Cu2Pt3O8 (C2/m) / r2SCAN+U / abs(m_spin) on Cu (SOC): 0.67 μ_B
K2PbNiF6 (Pmmn) / r2SCAN+U / abs(m_spin) on Ni (SOC): 1.74 μ_B
Ir3GdB2 (P6/mmm) / r2SCAN / abs(m_spin) on Gd (SOC): 7.17 μ_B / total spin moment M_spin with spin–orbit coupling (SOC): 7.33 μB per formula unit
Na2PdNpO6 (R-3) / r2SCAN / abs(m_spin) on Np (SOC): 0.93 μ_B
OsFe2BiO8 (Cmmm) / r2SCAN+U / abs(m_spin) on Fe (SOC): 3.94 μ_B / abs(m_spin) on Os (SOC): 0.42 μ_B
Ru2PtO6 (P-3m1) / r2SCAN / abs(m_spin) on Ru (SOC): 0.48 μ_B
AmFe4Cu3O12 (Im-3) / r2SCAN+U / abs(m_spin) on Cu (SOC): 0.14 μ_B / abs(m_spin) on Fe (SOC): 3.89 μ_B / abs(m_spin) on Am (SOC): 5.11 μ_B
PuLa3Rb3O8 (R-3m) / r2SCAN+U / abs(m_spin) on Pu (SOC): 3.39 μ_B / total spin moment M_spin with spin–orbit coupling (SOC): 3.85 μB per formula unit
PaIn2BaBr8 (P2/m) / r2SCAN+rVV10 / abs(m_spin) on Pa (SOC): 0.89 μ_B / total spin moment M_spin with spin–orbit coupling (SOC): 0.93 μB per formula unit
Pt3NiFe4 (C2/m) / r2SCAN / abs(m_spin) on Fe (SOC): 3.20 μ_B / abs(m_spin) on Ni (SOC): 0.83 μ_B / abs(m_spin) on Pt (SOC): 0.40 μ_B / total spin moment M_spin with spin–orbit coupling (SOC): 14.21 μB per formula unit
OsLi2CsCl8 (P-1) / r2SCAN+rVV10 / abs(m_spin) on Os (SOC): 1.51 μ_B
ThCe3Cs3Se8 (R-3m) / r2SCAN+rVV10 / abs(m_spin) on Ce (SOC): 1.00 μ_B / total spin moment M_spin with spin–orbit coupling (SOC): 0.99 μB per formula unit
half-Heusler CuMnSb / r2SCAN / abs(m_spin) on Mn (SOC): 4.20 μ_B
Pt6RhNi (P4/mmm) / r2SCAN / abs(m_spin) on Ni (SOC): 1.01 μ_B / abs(m_spin) on Rh (SOC): 0.81 μ_B / abs(m_spin) on Pt (SOC): 0.30 μ_B / total spin moment M_spin with spin–orbit coupling (SOC): 3.48 μB per formula unit
UTl2CsCl6 (R3) / r2SCAN+U / abs(m_spin) on U (SOC): 2.61 μ_B / total spin moment M_spin with spin–orbit coupling (SOC): 2.90 μB per formula unit
NpH2Br6 (Pnnm) / r2SCAN+rVV10 / abs(m_spin) on Np (SOC): 2.79 μ_B
TiPuRbCl6 (C2/c) / r2SCAN+U+rVV10 / abs(m_spin) on Pu (SOC): 4.61 μ_B / abs(m_spin) on Ti (SOC): 1.51 μ_B / total spin moment M_spin with spin–orbit coupling (SOC): 6.85 μB per formula unit
Mn2PuS4 (Cmcm) / r2SCAN / abs(m_spin) on Mn (SOC): 4.11 μ_B / abs(m_spin) on Pu (SOC): 4.46 μ_B / total spin moment M_spin with spin–orbit coupling (SOC): 13.83 μB per formula unit
Cm2SiO4(CO3) (P-1) / r2SCAN / Cm spin moment magnitude (with SOC): 6.29 μ_B
InRhCoHf (F-43m) / r2SCAN / abs(m_spin) on Co (SOC): 1.52 μ_B
Ca2NiTaO6 (P21/m) / r2SCAN+U / abs(m_spin) on Ni (SOC): 1.27 μ_B / total spin moment M_spin with spin–orbit coupling (SOC): 1.00 μB per formula unit
Nb4Ta4Ti (I4/mmm) / r2SCAN / abs(m_spin) on Ti (SOC): 0.59 μ_B
NpNa3Cl6 (R-3) / r2SCAN+rVV10 / abs(m_spin) on Np (SOC): 3.57 μ_B / total spin moment M_spin with spin–orbit coupling (SOC): 3.88 μB per formula unit
Pt12RhMn3 (P4/mmm) / r2SCAN / abs(m_spin) on Mn (SOC): 4.07 μ_B / abs(m_spin) on Rh (SOC): 0.84 μ_B / total spin moment M_spin with spin–orbit coupling (SOC): 1.70 μB per formula unit
URh2Li2S6 (C2/m) / r2SCAN / abs(m_spin) on U (SOC): 1.57 μ_B
NpLaSr2P4 (P2/m) / r2SCAN+rVV10 / abs(m_spin) on Np (SOC): 2.61 μ_B / abs(m_spin) on P (SOC): 0.14 μ_B
Np2PaNa2Se6 (C2/m) / r2SCAN+rVV10 / abs(m_spin) on Pa (SOC): 0.87 μ_B / abs(m_spin) on Np (SOC): 3.56 μ_B
RhRu3Yb2Si4 (P-4m2) / r2SCAN / abs(m_spin) on Yb (SOC): 0.22 μ_B / total spin moment M_spin with spin–orbit coupling (SOC): 0.39 μB per formula unit
PuSb2 (Cmce) / r2SCAN+rVV10 / abs(m_spin) on Pu (SOC): 4.72 μ_B
PtPdCe2P2 (P-6m2) / r2SCAN / abs(m_spin) on Ce (SOC): 0.95 μ_B / total spin moment M_spin with spin–orbit coupling (SOC): 2.03 μB per formula unit
Ni2NaIO6 (R3) / r2SCAN+U / abs(m_spin) on Ni (SOC): 1.68 μ_B
PtNiFeMo (I-4m2) / r2SCAN / abs(m_spin) on Mo (SOC): 0.45 μ_B / abs(m_spin) on Fe (SOC): 2.83 μ_B / abs(m_spin) on Ni (SOC): 0.29 μ_B / total spin moment M_spin with spin–orbit coupling (SOC): 2.45 μB per formula unit